First-principles data

crystal	symmetry	theory	remark	result
tetragonal ScInN2	P4/mmm	DFT-r2SCAN	-	unit cell volume 48.18 Å³; number of formula units Z 1
orthorhombic BaCaZnSe3	Cmcm	DFT-r2SCAN	-	unit cell volume 662.6 Å³; number of atoms in the cell 24; volume per atom 27.61 Å³
tetragonal Ba2NiP2	I4/mmm	DFT-PBEsol	-	unit cell volume 300.7 Å³; number of atoms in the cell 10
orthorhombic ordered MgS0.5Se0.25Te0.25	Amm2	PBEsol+D3(BJ)	-	unit cell volume (16 atoms) 408.8 Å³
ZnIn2SnN4	I-42m	DFT-r2SCAN	-	unit cell volume (16 atoms) 232.6 Å³; volume per atom 14.54 Å³
rhombohedral TlInTe3	R3m	DFT (LDA)	-	unit cell volume (hexagonal axes, Z = 3) 446.5 Å³
monoclinic Ca2TiGeO6	C2/m	DFT-HSE06	-	unit cell volume (20 atoms) 214.4 Å³; volume per atom 10.72 Å³
monoclinic Ru2P3N	Pm	DFT-r2SCAN	-	unit cell volume 78.97 Å³; number of atoms in the cell 6
ScMnGe	Pnma	MACE-MPA-0 (machine-learned potential)	not the ground state	unit cell volume (12 atoms) 200.9 Å³
rhombohedral Sr3NpO6	R-3	r²SCAN+U	-	unit cell volume (hexagonal axes) 1041 Å³; number of formula units Z 6
tetragonal CdZnS2	P-4m2	PET-OMat-S (machine-learned potential)	-	unit cell volume 92.09 Å³; number of formula units Z 1
trigonal InAlSb2	P3m1	PET-OMAD-S (machine-learned potential)	-	unit cell volume 381.1 Å³; number of formula units Z 3
hexagonal Sc3PdAuIn3	P-6	DFT-r2SCAN	-	unit cell volume 165.4 Å³; number of formula units Z 1; volume per atom 20.68 Å³
monoclinic ordered In0.2Al0.8As0.4Sb0.6	Cm	DFT-HSE06	-	unit cell volume (20 atoms) 550.7 Å³
monoclinic La5Si5I3	C2/m	DFT-PBEsol	-	unit cell volume (52 atoms) 1468 Å³; volume per atom 28.24 Å³
MoO3	P2/c	DFT-r2SCAN	-	unit cell volume (Z = 4) 216.6 Å³
NaLuS2	R-3m	DFT-r2SCAN	-	unit cell volume (hexagonal axes, 12 atoms) 259.1 Å³
monoclinic AgMn5Cl12	C2/m	r²SCAN+U+rVV10	-	unit cell volume 824.0 Å³; number of atoms in the cell 36; volume per atom 22.89 Å³
tetragonal CoRu3AgCd3	P4mm	DFT-PBE	-	unit cell volume (Z = 1) 133.6 Å³; volume per atom 16.70 Å³
orthorhombic ZrTiGe2S8	Immm	MACE-MPA-0 (machine-learned potential)	-	unit cell volume 494.0 Å³; number of formula units Z 2; volume per atom 20.58 Å³
HfSnO4	I-4m2	DFT-r2SCAN	-	unit cell volume (Z = 2) 166.6 Å³
tetragonal rubidium uranate	I4/mmm	r²SCAN+D3(BJ)	-	unit cell volume 261.8 Å³; number of atoms in the cell 14
rhombohedral Be2GeO4	R-3	DFT-r2SCAN	-	unit cell volume (hexagonal axes, 126 atoms) 1194 Å³
orthorhombic BaSrPb2Sb2O	Imm2	DFT-r2SCAN	-	unit cell volume (14 atoms) 430.7 Å³